crystal  space group  method  result
RhCu2Sn4  R-3m  r2SCAN  worst-axis ρ0λ 17.0 ×10⁻¹⁶ Ω m²
Ca4MgZn5  No. 123  r2SCAN  formation enthalpy -0.19 eV atom⁻¹